Task: estimate the DFT (PBEsol) result for TeSe$_3$ in P4/mmm.
Answer: unit-cell volume 96.46 Å³ and number of atoms in the cell 4